At the r²SCAN level, Ba5Ag2 (C2/c, monoclinic) shows a volumetric mass density of 4.45 g/cm³, a cohesive energy Ec of 2.42 eV/atom and a density of states at the Fermi level of 1.01 per eV per atom.
According to anisotropic Eliashberg theory in r2SCAN, KBa2Nb3O9 (P-3m1) has an anisotropic Migdal–Eliashberg critical temperature Tc (r²SCAN, SOC-corrected where applicable) of 0.0 K.
At the r²SCAN level, HoNiAl (P-62m, hexagonal) shows a Re(ε) at 633 nm of 4.7 and an ε2 at 633 nm of 20.
According to r²SCAN, BaCuPd2F8 (P-1, triclinic) has an electron DOS mass mde of 18 m_e, a conduction band effective density of states Nc at 300 K of 1.9e+21 cm⁻³, an energy of the next same-spin conduction band above the lowest conduction band of 0.67 eV, a hole eff. mass of 16 m_e, a mh* (DOS) of 11 m_e and a valence band effective density of states Nv at 300 K of 9.2e+20 cm⁻³.
According to r²SCAN, La8Mg2Ag (C2/m, monoclinic) has a ρ × λ (worst axis) of 27.9 ×10⁻¹⁶ Ω m².
At the r²SCAN level, Sr4Pd3Pt (Pmm2, orthorhombic) shows an E_f of -0.68 eV/atom.
At the r²SCAN level, YScAu (Pnma, orthorhombic) shows a spectral width of the indefinite-permittivity range of 0.00 eV and an average interband ε₂ between 800 and 2500 nm of 27.
At the BEEF-vdW level, MoVS2Se2 (P3m1, trigonal) (at a pressure of 2 GPa) shows a mean atomic volume of 19.0 A^3/atom.
At the r2SCAN+rVV10 level, monolayer SnSe on TiN(110) (remark: the sheet didn't stay whole) shows a Wad (unrelaxed) of 3.22 J/m², a work function Φ of the contact of 3.05 eV and a change in vacuum level upon adsorption of the 2D material of 1.60 eV.
At the r²SCAN level, CaPdPb (P-62m, hexagonal) shows a magnetic moment of 0.00 μ_B/atom.
At the HSE level, Pt_Ti substitutional defect at the interface between TiGe2(010) and Ge(001) (1.24·10¹⁴ at./cm²) (remark: another sort of site lies lower; an idealized interface; the same calculation in r2SCAN failed its lab check) shows a Schottky barrier height for electrons, φBn of 0.62 eV and a Schottky barrier height for holes of 0.13 eV.
At the r²SCAN level, CuAm3GeS7 (P63, hexagonal) shows a m(Cu) of -0.16 μB and a m(Am) of 5.93 μB.
At the r2SCAN+rVV10 level, CoCrSe2 (Pmm2, orthorhombic) (at T = 600 K) shows a wavenumber below which modes carry 50% of the heat in a polycrystal with 100 nm grains of 52 cm^-1 and a wavenumber below which modes carry 90% of the heat in a polycrystal with 100 nm grains of 118 cm^-1.
According to r2SCAN with HSE06 band edges, Al on S's site in MgAl2S4 (Pnma) (site 4c at 0.07 0.25 0.77, in the growth that favours it most) (remark: further charges may be stable) has a formation energy at the VBM for charge state +3 of -2.91 eV, a formation energy at the VBM for charge state +2 of -1.05 eV, a formation energy at the VBM for charge state +1 of 1.01 eV, a formation energy at the VBM for charge state 0 of 3.89 eV, a formation energy at the VBM for charge state -1 of 7.16 eV and a formation energy at the VBM for charge state -2 of 10.77 eV.
According to r2SCAN+rVV10, amorphous Zn56Sn24Ga20 oxide (remark: a learned potential made the glass) has a harmonic cV at 500 K of 0.525 J/g·K and a harmonic cV at 600 K of 0.540 J/g·K.
At the r²SCAN level, U4Co3Ni(111) surface (P-4m2, tetragonal) shows an electron work function of 3.48 eV.